Calculated properties

| Compound | Space group | Case | Theory | Remark | Result |
|---|---|---|---|---|---|
| triclinic Mg₂Ag₅Ga₄ | P1̄ | - | r2SCAN meta-GGA | - | computed electronic band gap 0.00 eV |
| monoclinic C₃HClS₃ | P2₁/c | - | r²SCAN+rVV10 | - | B_0 12 GPa |
| BaAs | P-62m | - | r²SCAN and r²SCAN+rVV10 | - | highest infrared-active longitudinal optical mode frequency 169 cm^-1 |
| monoclinic Y₃Te₂S₂ | C2/m | - | PET-MAD-S 1.6 (machine-learned potential) | - | volume 30.1 A^3/atom |
| monoclinic SrY₂Ni₄Ga₂ | C2/m | - | r2SCAN meta-GGA | - | formation energy from the elements -0.47 eV per atom |
| monoclinic Bi₃SbSe₆ | P2₁/m | - | strained cells' stresses (r²SCAN+rVV10) | - | longitudinal elastic modulus (AMSET input) 45 GPa |
| orthorhombic MgCoZn | Imma | - | r2SCAN meta-GGA | - | elastic shear modulus 55 GPa; elastic modulus (E) 138 GPa |
| orthorhombic Ti₆Ge₅ | Ibam | - | r2SCAN meta-GGA | - | ħω_p,a 1.8 eV; plasma frequency along the b axis 1.3 eV; ħω_p,c 2.8 eV |
| tetragonal Ba₁₁Os₄O₂₄ | I4₁/a | - | r2SCAN meta-GGA | - | electron band mass 14.00 m0 |
| tetragonal InGaSb₂ (100) [zincblende (110)]/rhombohedral BaTiO₃ (112̄0) heterointerface | - | - | r²SCAN+rVV10 with HSE06 band edges | - | valence band offset of the film with respect to the substrate 3.05 eV; conduction band offset of the film with respect to the substrate -0.51 eV |
| rhombohedral RbHoS₂ | R3̄m | at a temperature of 300 K | r²SCAN+rVV10 | - | κ_lat 4.8 W/(m·K); lattice thermal conductivity without isotope scattering 4.8 W/(m·K); phonon thermal conductivity for a grain size of 100 nm 3.4 W/(m·K); phonon thermal diffusivity 3.3 mm²/s; C_V 1.47 MJ/(m³ K); anharmonic linewidth/frequency (heat-capacity-weighted, %) 1.6 |
| orthorhombic Y₃MgAg | Cmcm | - | r2SCAN meta-GGA | - | resistivity–mean free path product along the worst axis 37.3 ×10⁻¹⁶ Ω m²; current spin polarisation P -22 % |
| monoclinic La₄GeAsI₂ | P2/m | - | r²SCAN+rVV10 | - | PDOS(E_F) of lanthanum 5d orbitals per eV per atom of La 0.78; PDOS(E_F) of lanthanum 4f orbitals per eV per atom of La 0.099; PDOS(E_F) of germanium 4s orbitals per eV per atom of Ge 0.002; PDOS(E_F) of germanium 4p orbitals per eV per atom of Ge 0.078; PDOS(E_F) of arsenic 4s orbitals per eV per atom of As 0.001; PDOS(E_F) of arsenic 4p orbitals per eV per atom of As 0.040 |
| (101̄)-oriented monoclinic Sr₂YTaO₆ surface | P2₁/c | - | r2SCAN meta-GGA | - | surface energy σ 1.26 J m⁻² |
| rhombohedral Ca₂PtCu₃ | R3̄m | - | r2SCAN meta-GGA | - | phonon resistivity ρ_ph perpendicular to c at room temperature 25.15 uOhm cm; phonon contribution to the c-axis resistivity at room temperature 23.37 uOhm cm; electron-phonon coupling parameter 0.334; average distance an electron travels between collisions at room temperature 8.102 nm |
| melt-quenched amorphous lanthanum barium aluminum titanium oxide (Ba/(La+Ba+Al+Ti) = 0.24, Al/(La+Ba+Al+Ti) = 0.17, Ti/(La+Ba+Al+Ti) = 0.11) | - | - | r²SCAN with HSE06's shift | a learned potential made the glass | computed Tauc bandgap E_g 4.851 eV; refractive index at a wavelength of 633 nm 1.964 |
| triclinic C₁₂H₂₂Se₂Si₂ | P1̄ | - | r²SCAN+rVV10 | - | energy above the hull (EAH) 96 meV per atom; cohesive energy E_c 4.33 eV per atom; volumetric mass density 1.58 g/cc |
| corundum Al₂O₃ | - | Mo interstitial migration, charge state +2, unpaired electrons: 2 | HSE06 hybrid DFT | 1 of the search's elastic bands or relaxations gave no result, which could hide a lower path | barrier to migration in the [0 0 1] direction 3.44 eV |
| monoclinic YCuGe₂ | P2₁/m | - | r2SCAN meta-GGA | - | real part of the dielectric function at 633 nm 2.4; imaginary dielectric function ε_2(633 nm) 27 |
| Zr7In3 | C2/m | - | r2SCAN meta-GGA | - | plasma energy ħω_p 2.59 eV; v_F,rms 2.36 ×10⁵ m/s; ρλ 18.5 ×10⁻¹⁶ Ω m²; plasma frequency along the direction where it is lowest 2.22 eV; maximum Drude plasma frequency 2.83 eV; product of resistivity and electron mean free path along the most favourable axis 15.9 ×10⁻¹⁶ Ω m² |
| TiS₂/1L antimonene junction | - | - | r²SCAN+rVV10 | - | unrelaxed interfacial cleavage energy 0.270 J m⁻²; vertical distance between the monolayer and the surface 3.32 Å; contact work function 5.94 eV; vacuum level (VL) shift due to the added sheet -0.836 eV |
| Zn4(P2S6)3 | C2/m | (001) surface, ending in 3 S over 2 S, from the bulk band edges | HSE06 hybrid DFT | - | surface electron affinity (EA) 3.94 eV |
| monoclinic PbCPH₆Cl₃ | Pm | - | HSE06 hybrid DFT | - | computed direct band gap 3.10 eV; computed band gap including spin-orbit coupling 1.96 eV; computed lowest direct energy gap with spin–orbit effects 1.99 eV |
| Co4InO8 | F-43m | - | r²SCAN+U | - | volume 10.5 A^3/atom |